Cu₂O in Imma
functional: HSE06
theoretical band gap: 0.8 eV
measured: Cu2O (cubic, Pn-3m): band gap = 2.17 eV (298 K)

Be₁₀Ge₃Te₁₆ in P4̄3n
functional: HSE06
theoretical band gap: 1.2 eV

IrZr₄ in I4/m
functional: r2SCAN
theoretical band gap: 0.0 eV

Mg14ZnFeO16 in Pmmm
functional: HSE06
theoretical band gap: 3.5 eV

Ru2I3Cl3 in Pm
functional: HSE06
theoretical band gap: 0.8 eV

NbO₃Pb in Pm3̄m
functional: HSE06
theoretical band gap: 0.0 eV

Pd₂Pt in I4/mmm
functional: HSE06
theoretical band gap: 0.0 eV

AlClO in Pmmn
functional: PBE
theoretical band gap: 5.5 eV